compound & functional & E$_v$(CaCN$_2$) - E$_v$(B$_6$As) [eV] & E$_c$(CaCN$_2$) - E$_c$(B$_6$As) [eV] \\
\hline
CaCN$_2$(01-12)/B$_6$As(10-11) junction & r2SCAN+rVV10 with HSE06 band edges & -0.810 & 0.653 \\